Simulation summary

At the r2SCAN+rVV10 with HSE06 band edges level, Ti vacancy in alpha-TiNBr (Pmmn) (in equilibrium with the phases into which the crystal would decompose) shows an E_form at the VBM (q = +3) of 3.41 eV, an E_form at the VBM (q = +2) of 3.43 eV, an E_form at the VBM (q = +1) of 4.62 eV, an E_form at the VBM (q = 0) of 5.78 eV, an E_form at the VBM (q = -1) of 7.04 eV and an E_form at the VBM (q = -2) of 8.25 eV. At the r2SCAN with HSE06 band edges level, a carbon substitutional on arsenic in Al2Ca3As4 (C2/c, monoclinic) (8f site at (0.15, 0.09, 0.94), most favorable growth conditions for the defect) shows an E_form at the VBM (q = 0) of 2.39 eV and an E_form at the VBM (q = -1) of 2.41 eV. At the r2SCAN with HSE06 band edges level, the hydrogen interstitial in Ti3Y4GeO14 (R-3m, rhombohedral) (at the chemical potential limit most favorable to the defect) shows an E_form at the VBM (q = +1) of -1.76 eV and an E_form at the VBM (q = -1) of 5.25 eV. According to r2SCAN with HSE06 band edges, Tb on Ag's site in AgMgVO4 (Pnma) (in equilibrium with the phases into which the crystal would decompose) (remark: further charges may be stable) has an E_form at the VBM (q = +2) of -1.10 eV, an E_form at the VBM (q = +1) of 1.41 eV and an E_form at the VBM (q = 0) of 4.20 eV. At the r2SCAN+rVV10 with HSE06 band edges level, an aluminum substitutional on magnesium in GaMg2AgTe4 (I-42m, tetragonal) (at the chemical potential limit most favorable to the defect) shows an E_form at the VBM (q = +1) of -0.75 eV, an E_form at the VBM (q = -1) of 3.13 eV and an E_form at the VBM (q = -3) of 8.44 eV. At the r2SCAN with HSE06 band edges level, the hydrogen interstitial in Mg3TeO6 (R3, rhombohedral) (at the chemical potential limit most favorable to the defect) shows an E_form at the VBM (q = +1) of -2.06 eV, an E_form at the VBM (q = 0) of 2.09 eV and an E_form at the VBM (q = -1) of 6.33 eV. At the r2SCAN with HSE06 band edges level, an oxygen-site vacancy in Mo4Na3K5O16 (P1, triclinic) (1a site at x = 0.76, y = 0.05, z = 0.67, growth conditions giving the lowest defect formation energy) (remark: further charges may be stable) shows an E_form at the VBM (q = +2) of -6.08 eV, an E_form at the VBM (q = +1) of -2.29 eV, an E_form at the VBM (q = 0) of 1.48 eV and an E_form at the VBM (q = -1) of 7.03 eV. At the r2SCAN with HSE06 band edges level, interstitial O in Zr3TiO8 (I-42m) (in the growth that favours it most) (remark: further charges may be stable) shows an E_form at the VBM (q = 0) of 2.91 eV, an E_form at the VBM (q = -1) of 5.52 eV and an E_form at the VBM (q = -2) of 7.77 eV.